Crystal; Symmetry; Functional; Bulk modulus [GPa]
barium vanadium nitride (Ba4VN4); P-1, No. 2; r²SCAN; 38
La-Y compound LaY7; Fm-3m, No. 225; r²SCAN; 36